C15H10BrNO2 (space group Cc) by r²SCAN+rVV10 → energy above hull 282 meV/atom, cohesive energy 5.29 eV/atom, density 1.70 g/cm³
AgF6PdPt (space group P42nm) by DFT (r2SCAN) → energy above hull 111 meV/atom, cohesive energy 3.30 eV/atom, density 6.48 g/cm³, formation energy with spin-orbit coupling -1.319 eV/atom
ZnMn2SnO6 (space group R3) by r²SCAN+U → energy above hull 88 meV/atom, density 5.96 g/cm³, formation energy with spin-orbit coupling -1.879 eV/atom
Ca2SnS3 (space group P-3m1) by DFT (r2SCAN) → energy above hull 63 meV/atom, cohesive energy 4.46 eV/atom, density 3.42 g/cm³, formation energy with spin-orbit coupling -1.735 eV/atom
NH4CoPO4·H2O (space group Pnma) by r²SCAN+U+rVV10 → energy above hull 0.0 meV/atom, density 2.72 g/cm³; vs lab value: NH4CoPO4(H2O) (orthorhombic, Pmn21): density 2.66 g/cm³
NiO8S2 (space group C2/m) by r²SCAN+U+rVV10 → energy above hull 189 meV/atom, density 3.10 g/cm³
Cs2RbMn2F7 (space group I4/mmm) by r²SCAN+U → energy above hull 1 meV/atom, density 4.61 g/cm³
Se3Tl2Zr (space group P21/m) by r²SCAN+rVV10 → energy above hull 0.0 meV/atom, cohesive energy 4.18 eV/atom, density 7.30 g/cm³, formation energy with spin-orbit coupling -1.006 eV/atom
AuInLa2Te5 (space group Cmc21) by r²SCAN+rVV10 → energy above hull 61 meV/atom, cohesive energy 4.18 eV/atom, density 7.09 g/cm³, formation energy with spin-orbit coupling -1.127 eV/atom
NH4PbI3 (space group Pnma) by r²SCAN+rVV10 → energy above hull 2 meV/atom, cohesive energy 2.98 eV/atom, density 4.79 g/cm³, formation energy with spin-orbit coupling -0.543 eV/atom
MnGe2I6 (space group P-31m) by r²SCAN+U+rVV10 → energy above hull 1 meV/atom, density 5.06 g/cm³, formation energy with spin-orbit coupling -0.472 eV/atom
CrF2MgO8P2V (space group P1) by r²SCAN+U → energy above hull 42 meV/atom, density 3.40 g/cm³